GGA-PBE predicts that tin (Sn) (space group #141) has a volume of the unit cell (4 atoms) of 147.2 Å³ and a volume per atom of 36.80 Å³. r²SCAN gives Ta5Nb2 (space group #139) a volume of the unit cell of 252.4 Å³, a number of formula units Z of 2 and a volume per atom of 18.03 Å³. r²SCAN gives SrMg4PbSb2 (space group #166) a volume of the unit cell (hexagonal axes, 24 atoms) of 694.6 Å³. r²SCAN gives TiMo3Fe8 (space group P3m1) a volume of the unit cell of 157.2 Å³ and a number of atoms in the cell of 12. r²SCAN predicts that Y2Rh12Sb7 (space group #147) has a volume of the unit cell (Z = 1) of 382.0 Å³ and a volume per atom of 18.19 Å³. r²SCAN+rVV10 predicts that Sr3(SH)4S (space group #164) has a volume of the unit cell (Z = 1) of 272.3 Å³ and a volume per atom of 22.69 Å³. r²SCAN+D3(BJ)-ATM predicts that CuSe2Cl (space group P21/c) has a volume of the unit cell of 377.0 Å³ and a number of formula units Z of 4. rVV10 predicts that C18H10Te4 (space group #2) has a volume of the unit cell of 412.9 Å³ and a number of formula units Z of 1. HSE gives Cs2Na2HfTe4 (space group #21) a volume of the unit cell (18 atoms) of 816.7 Å³. r²SCAN+U gives CoAsO4 (space group #149) a volume of the unit cell (18 atoms) of 175.0 Å³. r²SCAN+rVV10 gives Y5SiBi4 (space group #87) a volume of the unit cell (20 atoms) of 597.0 Å³ and a volume per atom of 29.85 Å³. rSCAN gives KLuS2 (space group R-3m) a volume of the unit cell (hexagonal axes, 12 atoms) of 294.6 Å³. GFN1-xTB (tight binding) predicts that 2H-indium arsenide has a volume of the unit cell of 112.4 Å³ and a number of atoms in the cell of 4. r²SCAN predicts that SrNb2Se4 (space group #19) has a volume of the unit cell (28 atoms) of 674.5 Å³. r²SCAN+D4 predicts that Lu2HfO4I2 (space group #139) has a volume of the unit cell (18 atoms) of 331.7 Å³. Stillinger-Weber (force field) predicts that Cd3S2Se (space group #156) has a volume of the unit cell of 154.6 Å³ and a number of formula units Z of 1. MACE-MPA-0 (machine-learned potential) predicts that Au2Ag3 (space group #12) has a volume of the unit cell (Z = 2) of 179.9 Å³. r²SCAN gives Zr6RuZn (space group #139) a volume of the unit cell of 327.8 Å³ and a number of atoms in the cell of 16. GGA-PBE predicts that potassium hexafluorovanadate(V) (KVF6) (space group #225) has a volume of the unit cell (Z = 4) of 727.7 Å³ and a volume per atom of 22.74 Å³. r²SCAN+D3(BJ) gives beta-mercury sulfide a volume of the unit cell (8 atoms) of 206.0 Å³. PET-MAD-S 1.6+D3(BJ) (machine-learned potential) predicts that In2Sb2SeS (space group #6) has a volume of the unit cell (6 atoms) of 188.3 Å³. r²SCAN predicts that lithiophilite (lithium manganese phosphate) has a volume of the unit cell of 299.6 Å³, a number of atoms in the cell of 28 and a volume per atom of 10.70 Å³. PET-OMat-S (machine-learned potential) predicts that InAlBAs3 (space group #6) has a volume of the unit cell (Z = 2) of 261.7 Å³ and a volume per atom of 21.81 Å³. PBE+U gives KPtFeF5 (space group Imma) a volume of the unit cell (Z = 4) of 519.0 Å³.